Within r2SCAN+rVV10, C22H30N2O12 (space group P-1) is found to have an elastic stiffness constant C45 of 6.7 GPa, an elastic stiffness constant C46 of -0.2 GPa and an elastic stiffness constant C56 of -1.2 GPa.
Ba4Sr2Pd (space group C2/m) was studied in r²SCAN, where its elastic stiffness constant C44 equals 7.4 GPa, its elastic stiffness constant C55 equals 8.1 GPa, its elastic stiffness constant C66 equals 3.6 GPa, its elastic stiffness constant C15 equals 0.1 GPa, its elastic stiffness constant C25 equals 0.4 GPa and its elastic stiffness constant C35 equals 2.0 GPa.
La6AlSe5 (space group C2/m) was studied in r2SCAN+rVV10, where its elastic stiffness constant C46 equals 24.4 GPa.
La8CuAu2 (space group C2/m) was studied in r²SCAN, where its elastic stiffness constant C11 equals 59.7 GPa, its elastic stiffness constant C12 equals 23.3 GPa, its elastic stiffness constant C13 equals 26.0 GPa, its elastic stiffness constant C22 equals 53.9 GPa, its elastic stiffness constant C23 equals 31.2 GPa and its elastic stiffness constant C33 equals 51.8 GPa.
YFe2Al2B (space group P4/mmm) was studied in r²SCAN, where its elastic stiffness constant C11 equals 262 GPa, its elastic stiffness constant C12 equals 25.2 GPa, its elastic stiffness constant C13 equals 45.0 GPa, its elastic stiffness constant C33 equals 216 GPa, its elastic stiffness constant C44 equals 84.3 GPa and its elastic stiffness constant C66 equals 68.9 GPa.
MnPd12Cu6 (space group R-3) was studied in r²SCAN, where its elastic stiffness constant C11 equals 262 GPa, its elastic stiffness constant C12 equals 138 GPa, its elastic stiffness constant C13 equals 115 GPa, its elastic stiffness constant C33 equals 287 GPa, its elastic stiffness constant C44 equals 39.5 GPa and its elastic stiffness constant C14 equals 8.5 GPa.
Within r²SCAN, ZrMn6Si6 (space group P6/mmm) is found to have an elastic stiffness constant C11 of 354 GPa, an elastic stiffness constant C12 of 83.6 GPa, an elastic stiffness constant C13 of 67.4 GPa, an elastic stiffness constant C33 of 418 GPa and an elastic stiffness constant C44 of 114 GPa.
Within r²SCAN, Mg3Au2Al (space group Immm) is found to have an elastic stiffness constant C44 of 30.7 GPa, an elastic stiffness constant C55 of 36.2 GPa and an elastic stiffness constant C66 of 37.8 GPa.
BaNiAl4 (space group Pmma) was studied in r²SCAN, where its elastic stiffness constant C11 equals 131 GPa, its elastic stiffness constant C12 equals 39.6 GPa, its elastic stiffness constant C13 equals 16.9 GPa, its elastic stiffness constant C22 equals 132 GPa, its elastic stiffness constant C23 equals 39.3 GPa and its elastic stiffness constant C33 equals 77.0 GPa.
Within r2SCAN+U, ZnInMoF6 (space group P312) is found to have an elastic stiffness constant C11 of 69.8 GPa, an elastic stiffness constant C12 of 43.3 GPa, an elastic stiffness constant C13 of 27.2 GPa, an elastic stiffness constant C33 of 36.1 GPa, an elastic stiffness constant C44 of 10.3 GPa and an elastic stiffness constant C15 of -3.3 GPa.
Within r²SCAN, CoNi2 (space group P2_1/m) is found to have an elastic stiffness constant C44 of 63.3 GPa, an elastic stiffness constant C55 of 86.5 GPa, an elastic stiffness constant C66 of 81.5 GPa, an elastic stiffness constant C15 of -7.8 GPa, an elastic stiffness constant C25 of 3.8 GPa and an elastic stiffness constant C35 of 3.5 GPa.
Within r²SCAN, Mg3Pd2In (space group P4/mmm) is found to have an elastic stiffness constant C11 of 107 GPa, an elastic stiffness constant C12 of 47.7 GPa, an elastic stiffness constant C13 of 66.6 GPa, an elastic stiffness constant C33 of 79.3 GPa, an elastic stiffness constant C44 of 37.0 GPa and an elastic stiffness constant C66 of 43.2 GPa.
Within r2SCAN+U, FeTi3V2(PO4)6 (space group R3) is found to have an elastic stiffness constant C11 of 232 GPa, an elastic stiffness constant C12 of 107 GPa, an elastic stiffness constant C13 of 90.5 GPa, an elastic stiffness constant C33 of 178 GPa, an elastic stiffness constant C44 of 63.3 GPa and an elastic stiffness constant C14 of -0.1 GPa.
C8H6Br2O4 (space group P2_1/c) was studied in r2SCAN+rVV10, where its elastic stiffness constant C44 equals 18.6 GPa, its elastic stiffness constant C55 equals 9.4 GPa, its elastic stiffness constant C66 equals 5.1 GPa, its elastic stiffness constant C15 equals 4.9 GPa, its elastic stiffness constant C25 equals -2.0 GPa and its elastic stiffness constant C35 equals 0.6 GPa.
LaNb7O12 (space group P2_1/c) was studied in r²SCAN, where its elastic stiffness constant C11 equals 345 GPa, its elastic stiffness constant C12 equals 112 GPa, its elastic stiffness constant C13 equals 121 GPa, its elastic stiffness constant C22 equals 243 GPa, its elastic stiffness constant C23 equals 140 GPa and its elastic stiffness constant C33 equals 308 GPa.
Within r²SCAN, ScNiRhAu (space group Pmmm) is found to have an elastic stiffness constant C11 of 247 GPa, an elastic stiffness constant C12 of 140 GPa, an elastic stiffness constant C13 of 129 GPa, an elastic stiffness constant C22 of 245 GPa, an elastic stiffness constant C23 of 131 GPa and an elastic stiffness constant C33 of 244 GPa.